1. tetragonal Sc₂Al (space group I4/mmm, no. 139): PET-OMAD-S (machine-learned potential) cell volume (6 atoms) 124.1 Å³, volume per atom 20.68 Å³